C6H12MnN8O4 (space group P-1) was studied in r2SCAN+rVV10, where its splitting between the top valence band and the next same-spin band equals 0.20 eV.